Calculated properties

r²SCAN shifted to the HSE06 gap run on trigonal H12Ra3Rh2 in P-3m1 finished: photon energy hν at the 1 per micron onset of direct absorption = 4.30 eV, calculated excess of the optical onset over the energy gap = 0.26 eV, photon energy hν at the 10 per micron onset of direct absorption = 4.72 eV, linear absorption coefficient (direct transitions, 589 nm) = 0.00 per μm, ideal solar cell efficiency for a 0.5 μm thick absorber with direct absorption only = 0.0 %
r²SCAN+rVV10 shifted to the HSE06 gap run on Cs2Zn2S3 in C2/m finished: photon energy hν at the 1 per micron onset of direct absorption = 3.24 eV, calculated excess of the optical onset over the energy gap = 0.19 eV, photon energy hν at the 10 per micron onset of direct absorption = 4.34 eV, linear absorption coefficient (direct transitions, 589 nm) = 0.00 per μm, ideal solar cell efficiency for a 0.5 μm thick absorber with direct absorption only = 2.7 %
r²SCAN shifted to the HSE06 gap run on AgScMo2O8 in P-3m1 finished: photon energy hν at the 1 per micron onset of direct absorption = 4.50 eV, calculated excess of the optical onset over the energy gap = 0.04 eV, photon energy hν at the 10 per micron onset of direct absorption = 4.68 eV, linear absorption coefficient (direct transitions, 589 nm) = 0.00 per μm, ideal solar cell efficiency for a 0.5 μm thick absorber with direct absorption only = 0.0 %
r²SCAN+rVV10 shifted to the HSE06 gap run on monoclinic C9H19ClN2O2S2Si in Pc finished: photon energy hν at the 1 per micron onset of direct absorption = 4.95 eV, calculated excess of the optical onset over the energy gap = 0.13 eV, photon energy hν at the 10 per micron onset of direct absorption = 5.59 eV, linear absorption coefficient (direct transitions, 589 nm) = 0.00 per μm, ideal solar cell efficiency for a 0.5 μm thick absorber with direct absorption only = 0.0 %
r²SCAN shifted to the HSE06 gap run on orthorhombic MoN6Th3 in Cmc2_1 finished: photon energy hν at the 1 per micron onset of direct absorption = 3.39 eV, calculated excess of the optical onset over the energy gap = 0.31 eV, photon energy hν at the 10 per micron onset of direct absorption = 3.58 eV, linear absorption coefficient (direct transitions, 589 nm) = 0.00 per μm, ideal solar cell efficiency for a 0.5 μm thick absorber with direct absorption only = 1.7 %
r²SCAN shifted to the HSE06 gap run on monoclinic NaO8PtS2 in C2/m finished: photon energy hν at the 1 per micron onset of direct absorption = 2.88 eV, calculated excess of the optical onset over the energy gap = 0.16 eV, photon energy hν at the 10 per micron onset of direct absorption = 2.93 eV, linear absorption coefficient (direct transitions, 589 nm) = 0.00 per μm, ideal solar cell efficiency for a 0.5 μm thick absorber with direct absorption only = 5.2 %
r²SCAN+rVV10 shifted to the HSE06 gap run on C4H10O in P1 finished: photon energy hν at the 1 per micron onset of direct absorption = 7.70 eV, calculated excess of the optical onset over the energy gap = 0.02 eV, photon energy hν at the 10 per micron onset of direct absorption = 8.84 eV, linear absorption coefficient (direct transitions, 589 nm) = 0.00 per μm, ideal solar cell efficiency for a 0.5 μm thick absorber with direct absorption only = 0.0 %
r²SCAN shifted to the HSE06 gap run on monoclinic Al7BN8 in Cm finished: photon energy hν at the 1 per micron onset of direct absorption = 5.21 eV, calculated excess of the optical onset over the energy gap = 0.13 eV, photon energy hν at the 10 per micron onset of direct absorption = 6.43 eV, linear absorption coefficient (direct transitions, 589 nm) = 0.00 per μm, ideal solar cell efficiency for a 0.5 μm thick absorber with direct absorption only = 0.0 %
r²SCAN+rVV10 shifted to the HSE06 gap run on C7H7CuNO6 in C2/c finished: photon energy hν at the 1 per micron onset of direct absorption = 4.31 eV, calculated excess of the optical onset over the energy gap = 0.10 eV, photon energy hν at the 10 per micron onset of direct absorption = 5.69 eV, linear absorption coefficient (direct transitions, 589 nm) = 0.00 per μm, ideal solar cell efficiency for a 0.5 μm thick absorber with direct absorption only = 0.0 %
r²SCAN shifted to the HSE06 gap run on Sr2LuSbO6 in R-3 finished: photon energy hν at the 1 per micron onset of direct absorption = 5.76 eV, calculated excess of the optical onset over the energy gap = 0.22 eV, photon energy hν at the 10 per micron onset of direct absorption = 6.39 eV, linear absorption coefficient (direct transitions, 589 nm) = 0.00 per μm, ideal solar cell efficiency for a 0.5 μm thick absorber with direct absorption only = 0.0 %
r²SCAN shifted to the HSE06 gap run on monoclinic Li2O3Pb in C2/c finished: photon energy hν at the 1 per micron onset of direct absorption = 3.26 eV, calculated excess of the optical onset over the energy gap = 0.27 eV, photon energy hν at the 10 per micron onset of direct absorption = 3.78 eV, linear absorption coefficient (direct transitions, 589 nm) = 0.00 per μm, ideal solar cell efficiency for a 0.5 μm thick absorber with direct absorption only = 2.2 %
r²SCAN+rVV10 shifted to the HSE06 gap run on monoclinic C4H8AgNO4S2 in P2_1/c finished: photon energy hν at the 1 per micron onset of direct absorption = 4.04 eV, calculated excess of the optical onset over the energy gap = 0.22 eV, photon energy hν at the 10 per micron onset of direct absorption = 5.84 eV, linear absorption coefficient (direct transitions, 589 nm) = 0.00 per μm, ideal solar cell efficiency for a 0.5 μm thick absorber with direct absorption only = 0.1 %
r²SCAN+U shifted to the HSE06 gap run on trigonal Ba2Cu2F11Fe in P3_2 finished: photon energy hν at the 1 per micron onset of direct absorption = 4.84 eV, calculated excess of the optical onset over the energy gap = 0.00 eV, photon energy hν at the 10 per micron onset of direct absorption = 5.60 eV, linear absorption coefficient (direct transitions, 589 nm) = 0.00 per μm, ideal solar cell efficiency for a 0.5 μm thick absorber with direct absorption only = 0.0 %
r²SCAN shifted to the HSE06 gap run on rhombohedral HfNa2O6W in R-3 finished: photon energy hν at the 1 per micron onset of direct absorption = 4.21 eV, calculated excess of the optical onset over the energy gap = 0.32 eV, photon energy hν at the 10 per micron onset of direct absorption = 4.42 eV, linear absorption coefficient (direct transitions, 589 nm) = 0.00 per μm, ideal solar cell efficiency for a 0.5 μm thick absorber with direct absorption only = 0.0 %
r²SCAN shifted to the HSE06 gap run on K2CuCl2F2 in Cmce finished: photon energy hν at the 1 per micron onset of direct absorption = 4.22 eV, calculated excess of the optical onset over the energy gap = 0.33 eV, photon energy hν at the 10 per micron onset of direct absorption = 4.25 eV, linear absorption coefficient (direct transitions, 589 nm) = 0.00 per μm, ideal solar cell efficiency for a 0.5 μm thick absorber with direct absorption only = 0.0 %
r²SCAN+rVV10 shifted to the HSE06 gap run on tetragonal Cl8KNaTl2 in I-4 finished: photon energy hν at the 1 per micron onset of direct absorption = 3.48 eV, calculated excess of the optical onset over the energy gap = 0.02 eV, photon energy hν at the 10 per micron onset of direct absorption = 3.92 eV, linear absorption coefficient (direct transitions, 589 nm) = 0.00 per μm, ideal solar cell efficiency for a 0.5 μm thick absorber with direct absorption only = 1.3 %